DFT results

[GGA-PBE] LaMn2Zn3 in Cmcm: unit cell volume (24 atoms) = 451.2 Å³
[GGA-PBEsol] orthorhombic Rh₅Pt in Cmmm, no. 65: unit cell volume (12 atoms) = 165.0 Å³, volume per atom = 13.75 Å³